Calculations on orthorhombic Ti3AgNiRh (Amm2) with RPA@r2SCAN yield a ΔHf of -0.27 eV per atom.

Calculations on monoclinic Tl3NaRb2Cl6 (C2/m) with r2SCAN+rVV10 yield an energy above the hull (EAH) of 37 meV/atom, an E_coh of 3.17 eV per atom, a crystal density of 4.53 g/cm³ and a formation energy per atom including spin-orbit coupling of -1.645 eV per atom.

With DFT (LDA), we obtain for Ta3Pd (Cmmm) (at 12 GPa) a calculated bandgap of 0.00 eV.

Calculations on triclinic C28H16Cu2FeN12 (P-1) with r2SCAN+rVV10 yield a CBM effective mass of 10.00 m₀.

Calculations on sodium at the strontium position in β-strontium cyanamide (Δμ at the growth limit of lowest defect ΔHf) with r2SCAN with HSE06 band edges (remark: further charges may be stable) yield a defect formation energy with EF halfway between the VBM and CBM of 1.32 eV.

Calculations on trigonal Hg7Ca2 (P-3m1) with DFT-r2SCAN yield a crystal density of 11.18 g/cm³, an E_compound − E_competing phases of 27 meV/atom, an E_coh of 1.18 eV per atom and an electronic density of states at the Fermi level N(EF) of 0.30 per eV per atom.

With DFT-r2SCAN, we obtain for rhombohedral AlNi8La3 (R3m) an orbital-resolved DOS at EF for La 5d (eV⁻¹ per La atom) of 0.41, an orbital-resolved DOS at EF for La 4f (eV⁻¹ per La atom) of 0.057, an orbital-resolved DOS at EF for Ni 3d (eV⁻¹ per Ni atom) of 0.50 and an orbital-resolved DOS at EF for Al 3p (eV⁻¹ per Al atom) of 0.52.

With DFT-r2SCAN, we obtain for rhombohedral Ba3Te2O9 (R-3c) a CBM effective mass of 0.48 m₀.

With DFT-HSE06, we obtain for the (100) facet of cubic perovskite rubidium manganese trichloride (terminated by half a layer of RbCl, with MnCl2 beneath, from the bulk band edges) a surface electron affinity (EA) of 1.50 eV.

Calculations on hexagonal scandium polonide (ScPo) (P6_3/mmc) with DFT-PBEsol yield a compression modulus of 60 GPa.

With r2SCAN shifted to the HSE06 gap, we obtain for orthorhombic Ho2LiRbO4 (Cmcm) a n (E ∥ a, λ = 589 nm) of 1.89, an index of refraction for b-polarized light (589 nm) of 1.85 and a n (E ∥ c, λ = 589 nm) of 1.87.

With r2SCAN+rVV10, we obtain for orthorhombic ScCs3Sb2 (Ibam) (remark: without LO-TO splitting) a highest phonon wavenumber at q = 0 (without LO–TO splitting) of 248 cm⁻¹.

With r2SCAN+rVV10 with HSE06 band edges, we obtain for P6/mmm VB2(10-11) on I-42d CuGaS2(101) (remark: this method failed a lab check: a barrier's change between two metals on one substrate) an electron Schottky barrier of 1.18 eV and a hole Schottky barrier of 1.01 eV.

Calculations on KLiCrO4 (Pna21) with DFT-r2SCAN yield a nearest-neighbour Cr–O distance of 1.62 Å, a nearest-neighbour Li–O distance of 1.91 Å and a nearest-neighbour K–O distance of 2.67 Å.

Calculations on a-Nb0.4Ti0.34La0.26O2.07 with r2SCAN with HSE06's shift (remark: a learned potential made the glass) yield a calculated Tauc-plot optical bandgap of 4.303 eV and a real part of the refractive index at 633 nm of 2.169.

With DFT-r2SCAN, we obtain for cubic La3CCl3 (I4_132) a plasma frequency anisotropy ωp,mid/ωp,max along the principal axes of 1, a solar-weighted absorptance of a planar surface of 68 %, a T_vis (daylight, 200 nm thick film) of 3 %, a −ε′/ε″ (555 nm) of 0.00, a R at 555 nm of 15 % and a difference in %R between polarizations (λ = 555 nm) of 0 points.

Calculations on the interface between Sr(111) and LiNbO3(11−20) with r2SCAN+rVV10 yield a metal–substrate distance of 0.75 Å.

Calculations on orthorhombic Ga5CuRh6 (Cmmm) with DFT-r2SCAN yield a bare Drude plasma energy of 4.42 eV, a minimum unscreened plasma energy over polarizations of 4.25 eV, a lowest-energy plasmon of 19.50 eV, a solar-weighted absorptance of an optically thick sample of 46 %, a luminous transmittance of a 10 nm thick film of 25 % and a bandwidth of hyperbolic dispersion of 0.00 eV.

With DFT-r2SCAN, we obtain for η-carbide Ni2Mo4C an electric field gradient (EFG) Vzz at nickel nuclei of -2.01 ×10²¹ V/m², a Ni quadrupolar asymmetry parameter ηQ of 0.00, a Ni quadrupolar coupling magnitude of 7.88 MHz, a highest nuclear quadrupole resonance frequency of nickel of 3.94 MHz and an electric field gradient (EFG) Vzz at carbon nuclei of -0.01 ×10²¹ V/m².

Calculations on hexagonal Ti3GeN2 (P6_3/mmc) with r2SCAN+SOC yield a mean density of states in a window of roughly ±0.4 eV centred on EF of 0.437 states/eV per atom.

Calculations on holes in Rb2PdC2 (P-3m1) with r2SCAN + spin-orbit coupling yield a thermoelectric power at room temperature and a carrier density of 1e+18 cm⁻³ of 716 μV K⁻¹, a thermoelectric power at room temperature and a carrier density of 1e+19 cm⁻³ of 518 μV K⁻¹, a thermoelectric power at room temperature and a carrier density of 1e+20 cm⁻³ of 318 μV K⁻¹ and a thermoelectric power at room temperature and a carrier density of 1e+21 cm⁻³ of 112 μV K⁻¹.

With r2SCAN+rVV10, we obtain for the interface between W(110) and BeO(11−20) (remark: this method failed a lab check: a work of adhesion's change between two substrates) an interface separation energy of 1.23 J/m2, an interfacial work of adhesion (bounded above by 2γ of the metal) of 1.23 J/m2 and an equilibrium wetting angle θeq of 133 deg.

With DFT-r2SCAN, we obtain for orthorhombic WTi2Ge6 (C222) a Fermi-level density of states of 0.26 per eV per atom.

Calculations on valence-band holes in triclinic Ag2AsPSe4 (P1) with HSE06 + spin-orbit coupling yield a thermoelectric power at 900 K and a carrier density of 1e+18 cm⁻³ of 771 μV K⁻¹, a thermoelectric power at 900 K and a carrier density of 1e+19 cm⁻³ of 572 μV K⁻¹, a thermoelectric power at 900 K and a carrier density of 1e+20 cm⁻³ of 374 μV K⁻¹ and a thermoelectric power at 900 K and a carrier density of 1e+21 cm⁻³ of 181 μV K⁻¹.

With DFT-r2SCAN, we obtain for orthorhombic Ga2CuLaSi (Imm2) a La 5d PDOS per atom integrated over occupied states of 2.2, a normalized first moment of the occupied La 5d projected density of states about EF of -2.98 eV, a La 4f PDOS per atom integrated over occupied states of 0.2, a normalized first moment of the occupied La 4f projected density of states about EF of -1.83 eV, a Cu 3d PDOS per atom integrated over occupied states of 9.7 and a normalized first moment of the occupied Cu 3d projected density of states about EF of -3.62 eV.

With DFT-PBEsol, we obtain for tetragonal Ta3Ti (P4/nmm) (lattice parameters set to TiV3 values) (remark: doubtful) a resistivity ρ at 300 K of 37.7 μΩ-cm.

With AFQMC, we obtain for rhombohedral In2SrP2 (R-3m) an E_coh of 3.527 eV per atom.

With DFT-r2SCAN, we obtain for Zn4Te3Se (R3m) a compression modulus of 53 GPa.

With HSE06 with spin-orbit coupling, on the junction's k-mesh, we obtain for rhombohedral AlSiP (R3m) (plane: (0 1 2), donors: 5, acceptors: 5, bias: 0.3) a calculated band gap of the junction material with spin-orbit coupling of 1.73 eV.

With HSE06 + spin-orbit coupling, we obtain for holes in BiTaF8 (P21/m) (remark: The holes are so heavy that they may hop rather than move in bands, which the calculation assumes) a (PF/τ)_max (300 K) of 9.1 ×10¹⁰ W/(m K² s), a (PF/τ)_max (600 K) of 18 ×10¹⁰ W/(m K² s) and a (PF/τ)_max (900 K) of 24 ×10¹⁰ W/(m K² s).

Calculations on Y5Ni2Te (I4/mcm) with DFT-r2SCAN yield an Im ε_inter at ħω = 0.5 eV of 70, an Im ε_inter at ħω = 0.75 eV of 42, an Im ε_inter at ħω = 1 eV of 32, an Im ε_inter at ħω = 1.25 eV of 27, an Im ε_inter at ħω = 1.5 eV of 21 and an Im ε_inter at ħω = 2 eV of 14.

With SevenNet-l3i5 (machine-learned potential), we obtain for Ba2HgSbBi (Cmc21) (+1.5% biaxial strain in the (001) plane, other dimensions held) a ΔE vs. the undeformed cell of 2.967 meV/atom and a mean in-plane normal stress in the tension-positive convention of 0.747 GPa.